{"compound": "TlSbP2Se6", "space_group": "P21", "system": "F on Se's site, site 2a at 0.09 0.7 0.23", "method": "r2SCAN+rVV10 with HSE06 band edges", "transition level above valence band (+1/-1) [eV]": 1.10, "transition level below conduction band (+1/-1) [eV]": 0.98}